Simulation summary

Rh$_3$Ir$_3$GeAs$_3$ (No. 187) by r2SCAN meta-GGA => magnetization M 0.00 μ_B/atom
Sc$_3$InS$_6$ (No. 146) by r2SCAN meta-GGA => magnetization M 0.00 μ_B/atom
ScVF$_7$ (No. 63) by r2SCAN+U => magnetization M 0.00 μ_B/atom
LiCuGa$_2$Se$_4$ (No. 82) by r2SCAN meta-GGA => magnetization M 0.00 μ_B/atom
Mn$_3$CoPt$_4$ (No. 12) by DFT (PBEsol) (remark: not the ground state) => magnetization M 1.66 μ_B/atom
Gd(NO$_3$)$_3$ (No. 14) by r2SCAN+rVV10 => magnetization M 0.00 μ_B/atom
Hf$_2$VAl (No. 123), constrained to the Hf$_2$VIn lattice by DFT-LDA => magnetization M 0.14 μ_B/atom
Cr4N (I41md) by r2SCAN meta-GGA => magnetization M 0.00 μ_B/atom
cubanite (CuFe2S3) (Pnma) by RPBE (remark: in its own antiferromagnetic order) => magnetization M 0.00 μ_B/atom
MgAg$_3$Sn (No. 63) by r2SCAN+rVV10 => magnetization M 0.00 μ_B/atom
FeAuF$_6$ (No. 148), constrained to the RuAuF$_6$ lattice by DFT (PBEsol) => magnetization M 0.38 μ_B/atom
Ba$_3$CaU$_2$O$_9$ (No. 164) by r2SCAN+U => magnetization M 0.00 μ_B/atom
Ti$_2$NbSi$_2$ (No. 127) by r2SCAN meta-GGA => magnetization M 0.00 μ_B/atom
RbCdInSe$_3$ (No. 15) by r2SCAN+rVV10 => magnetization M 0.00 μ_B/atom
TlCrPuO6 (P-31c) by r2SCAN+U => magnetization M 0.56 μ_B/atom
YCr$_2$MoO$_6$ (No. 146) by r2SCAN+U => magnetization M 0.30 μ_B/atom
La$_4$CoNi$_3$ (No. 25) by r2SCAN meta-GGA => magnetization M 0.00 μ_B/atom
K$_2$RuClBr$_5$ (No. 107) by HSE06 hybrid DFT => magnetization M 0.22 μ_B/atom
Ni$_3$Mn$_2$Ti(PO$_4$)$_6$ (No. 1) by r2SCAN+U => magnetization M 0.00 μ_B/atom
Cs$_{20}$Ag$_8$BiAu$_2$Ta$_9$Te$_{40}$ (No. 22) by r2SCAN+rVV10 => magnetization M 0.00 μ_B/atom
ThPu$_2$C$_2$ (No. 166) by r2SCAN meta-GGA => magnetization M 0.00 μ_B/atom
Fr2MnCl4 (I4/mmm) by r2SCAN+U+rVV10 => magnetization M 0.00 μ_B/atom
HfTaRu$_2$ (No. 123) by r2SCAN meta-GGA => magnetization M 0.09 μ_B/atom
Cs$_{20}$Ag$_2$Cu$_8$GeNb$_8$MoTe$_{40}$ (No. 5) by r2SCAN meta-GGA => magnetization M 0.00 μ_B/atom